DFT results

r2SCAN+rVV10 run on Mg2Sb4Sr3 (C2/m) finished: energy above hull (E_hull) = 27 meV atom⁻¹, energy of cohesion = 3.30 eV/atom, D(E_F) = 0.11 per eV per atom, bare Sommerfeld coefficient = 2.25 mJ/(mol K²), density = 4.65 g cm⁻³, energy of formation including the spin-orbit interaction = -1.008 eV/atom
PBEsol+DMFT at 600 K with a fixed double counting, paramagnetic run on BCo2 (I4/mcm), double counting: fixed, bands: pbesol, kelvin: 600 finished: calculated paramagnetic-phase band gap from dynamical mean-field theory = 0.0 eV, effective mass enhancement from dynamical mean-field theory = 1.79, DMFT-calculated electronic heat capacity coefficient per f.u. = 32.9 mJ/(mol K²), largest long-lived local moment of the paramagnet along a single axis from dynamical mean-field theory = 0.46 μ_B, largest single-axis instantaneous local moment from dynamical mean-field theory = 1.49 μ_B; vs expt.: BCo2 (I4/mcm): band gap 0 eV (a metal, no gap), Sommerfeld coefficient 13.401 mJ/(mol K²)
DFT-r2SCAN run on Bi2GePd8 (C2/m) finished: energy above hull (E_hull) = 40 meV atom⁻¹, energy of cohesion = 4.03 eV/atom, D(E_F) = 0.35 per eV per atom, bare Sommerfeld coefficient = 9.1 mJ/(mol K²), density = 11.9 g cm⁻³, energy of formation including the spin-orbit interaction = -0.245 eV/atom
DFT-r2SCAN run on In3LaY12 (P4/mmm) finished: energy above hull (E_hull) = 62 meV atom⁻¹, energy of cohesion = 4.00 eV/atom, D(E_F) = 0.88 per eV per atom, bare Sommerfeld coefficient = 33.1 mJ/(mol K²), density = 5.29 g cm⁻³
DFT-r2SCAN run on HfB12 (Fm-3m) finished: energy above hull (E_hull) = 52 meV atom⁻¹, energy of cohesion = 6.40 eV/atom, D(E_F) = 0.10 per eV per atom, bare Sommerfeld coefficient = 2.9 mJ/(mol K²), density = 5.11 g cm⁻³, energy of formation including the spin-orbit interaction = -0.193 eV/atom
DFT-r2SCAN run on B3CuIr4 (Pmmm) finished: energy above hull (E_hull) = 8 meV atom⁻¹, energy of cohesion = 6.59 eV/atom, D(E_F) = 0.31 per eV per atom, bare Sommerfeld coefficient = 5.92 mJ/(mol K²), density = 15.92 g cm⁻³, energy of formation including the spin-orbit interaction = -0.203 eV/atom
DFT-r2SCAN run on Mg3Pd13 (Amm2) finished: energy above hull (E_hull) = 15 meV atom⁻¹, energy of cohesion = 4.01 eV/atom, D(E_F) = 0.87 per eV per atom, bare Sommerfeld coefficient = 32.8 mJ/(mol K²), density = 10 g cm⁻³
DFT-r2SCAN run on AgZn7 (Fm-3m) finished: energy above hull (E_hull) = 51 meV atom⁻¹, energy of cohesion = 1.62 eV/atom, D(E_F) = 0.31 per eV per atom, bare Sommerfeld coefficient = 5.84 mJ/(mol K²), density = 8.07 g cm⁻³
DFT-r2SCAN run on Sc4ZrIn3 (I4/mmm) finished: energy above hull (E_hull) = 62 meV atom⁻¹, energy of cohesion = 4.04 eV/atom, D(E_F) = 0.84 per eV per atom, bare Sommerfeld coefficient = 15.84 mJ/(mol K²), density = 5.67 g cm⁻³
PBEsol+DMFT run on Ni2GaAl (Fm-3m) finished: γ = 4.188 mJ/(mol K²)
DFT-r2SCAN run on In2PtSr (Cmcm) finished: specific heat capacity at 300 K = 0.197 J/g·K, electronic heat capacity = 1.2 J/(mol K)
PBEsol+DMFT run on Ca3NbO4 (P2/c) finished: γ = 4.904 mJ/(mol K²)
DFT-r2SCAN run on InZnZr6 (P4/mmm) finished: energy above hull (E_hull) = 17 meV atom⁻¹, energy of cohesion = 4.96 eV/atom, D(E_F) = 0.92 per eV per atom, bare Sommerfeld coefficient = 17.36 mJ/(mol K²), density = 7.07 g cm⁻³
PBEsol+DMFT run on ScTiCu4 (P4/mmm) finished: γ = 12.120 mJ/(mol K²)
DFT-r2SCAN run on Rb2KScF6 (P21/c) finished: heat capacity at 50 K and constant volume = 83 J/(mol K), heat capacity at 100 K and constant volume = 146 J/(mol K), heat capacity at 200 K and constant volume = 203 J/(mol K), heat capacity at 298 K and constant volume = 224 J/(mol K), heat capacity at 600 K and constant volume = 242 J/(mol K), heat capacity at 1000 K and constant volume = 247 J/(mol K)
r2SCAN+rVV10 run on ordered Mg0.2Cd0.8S (I-4) finished: S_vib(50 K) = 11.2 J/(mol K), S_vib(100 K) = 26.2 J/(mol K), S_vib(200 K) = 50.6 J/(mol K), S_vib(298 K) = 68.0 J/(mol K), S_vib(600 K) = 101.4 J/(mol K), S_vib(1000 K) = 126.4 J/(mol K)
DFT-r2SCAN run on HfAuZn2 (F-43m) finished: energy above hull (E_hull) = 64 meV atom⁻¹, energy of cohesion = 3.49 eV/atom, D(E_F) = 0.30 per eV per atom, bare Sommerfeld coefficient = 2.80 mJ/(mol K²), density = 12.64 g cm⁻³, energy of formation including the spin-orbit interaction = -0.325 eV/atom
PBEsol+DMFT run on Fe3VZr2 (R-3m), at 16 GPa finished: γ = 37.266 mJ/(mol K²)
PET-OMAD-S (machine-learned potential) run on Y2SSe2 (Immm) finished: lowest ω_opt(Γ) (< 0 if imaginary) = 89.84 1/cm, α_V/3 (300 K) = 11.79 ppm/°C, average Grüneisen parameter at 300 K = 1.202, isobaric heat capacity C_p at T = 300 K = 120.05 J/(mol K), entropy at 298.15 K = 181.45 J/(mol K)
r2SCAN+rVV10 run on P2S8Sr3 (R-3c) finished: heat capacity at 50 K and constant volume = 87 J/(mol K), heat capacity at 100 K and constant volume = 170 J/(mol K), heat capacity at 200 K and constant volume = 250 J/(mol K), heat capacity at 298 K and constant volume = 283 J/(mol K), heat capacity at 600 K and constant volume = 312 J/(mol K), heat capacity at 1000 K and constant volume = 320 J/(mol K)
DFT-r2SCAN run on ordered PtSn0.5Si0.5 (Pmmn) finished: energy above hull (E_hull) = 32 meV atom⁻¹, energy of cohesion = 5.44 eV/atom, D(E_F) = 0.31 per eV per atom, bare Sommerfeld coefficient = 1.44 mJ/(mol K²), density = 12.41 g cm⁻³, energy of formation including the spin-orbit interaction = -0.587 eV/atom
DFT-r2SCAN run on Ni5Ti (Cmmm) finished: energy above hull (E_hull) = 47 meV atom⁻¹, energy of cohesion = 4.92 eV/atom, D(E_F) = 1.00 per eV per atom, bare Sommerfeld coefficient = 14.16 mJ/(mol K²), density = 8.50 g cm⁻³
r2SCAN+rVV10 run on As2NSr4 (I4/mmm) finished: energy above hull (E_hull) = 75 meV atom⁻¹, energy of cohesion = 3.81 eV/atom, D(E_F) = 0.48 per eV per atom, bare Sommerfeld coefficient = 7.91 mJ/(mol K²), density = 4.39 g cm⁻³
PBEsol+DMFT run on AgCo3Ni2Ta2 (Cmmm) finished: γ = 4.488 mJ/(mol K²)
DFT-r2SCAN run on InNi2RuSc4 (R-3m) finished: energy above hull (E_hull) = 72 meV atom⁻¹, energy of cohesion = 4.75 eV/atom, D(E_F) = 0.45 per eV per atom, bare Sommerfeld coefficient = 8.48 mJ/(mol K²), density = 6.05 g cm⁻³
DFT-r2SCAN run on CrPtRh (C2/m) finished: energy above hull (E_hull) = 33 meV atom⁻¹, energy of cohesion = 5.15 eV/atom, D(E_F) = 0.64 per eV per atom, bare Sommerfeld coefficient = 4.56 mJ/(mol K²), density = 13.87 g cm⁻³, energy of formation including the spin-orbit interaction = -0.278 eV/atom
DFT-r2SCAN run on AgGe2SiSr2 (Fmmm) finished: energy above hull (E_hull) = 3 meV atom⁻¹, energy of cohesion = 3.72 eV/atom, D(E_F) = 0.14 per eV per atom, bare Sommerfeld coefficient = 1.92 mJ/(mol K²), density = 5.10 g cm⁻³
DFT-r2SCAN run on W (Im-3m) finished: heat capacity at 50 K and constant volume = 5.8 J/(mol K), heat capacity at 100 K and constant volume = 16.0 J/(mol K), heat capacity at 200 K and constant volume = 22.2 J/(mol K), heat capacity at 298 K and constant volume = 23.6 J/(mol K), heat capacity at 600 K and constant volume = 24.6 J/(mol K), heat capacity at 1000 K and constant volume = 24.8 J/(mol K); vs expt.: heat capacity 24.6 J/(mol K) (at STP)
DFT-r2SCAN run on BaIn2Sr4 (R-3m) finished: energy above hull (E_hull) = 32 meV atom⁻¹, energy of cohesion = 2.36 eV/atom, D(E_F) = 0.17 per eV per atom, bare Sommerfeld coefficient = 2.87 mJ/(mol K²), density = 4.08 g cm⁻³
DFT-r2SCAN run on PPd2Pt (Pnma) finished: energy above hull (E_hull) = 27 meV atom⁻¹, energy of cohesion = 4.76 eV/atom, D(E_F) = 0.37 per eV per atom, bare Sommerfeld coefficient = 3.48 mJ/(mol K²), density = 12.28 g cm⁻³, energy of formation including the spin-orbit interaction = -0.424 eV/atom
r2SCAN+rVV10 run on C2H6MgO6 (P21/c) finished: heat capacity at 50 K and constant volume = 32 J/(mol K), heat capacity at 100 K and constant volume = 84 J/(mol K), heat capacity at 200 K and constant volume = 146 J/(mol K), heat capacity at 298 K and constant volume = 184 J/(mol K), heat capacity at 600 K and constant volume = 255 J/(mol K), heat capacity at 1000 K and constant volume = 302 J/(mol K)
DFT-r2SCAN run on Sc3Se2Y (C2/m) finished: energy above hull (E_hull) = 83 meV atom⁻¹, energy of cohesion = 4.74 eV/atom, D(E_F) = 0.43 per eV per atom, bare Sommerfeld coefficient = 6.00 mJ/(mol K²), density = 4.65 g cm⁻³